Computed values

DFT-r2SCAN run on HfZr2N3 (P-3m1), (10-12) surface finished: adsorption energy of H by r2SCAN = -0.598 eV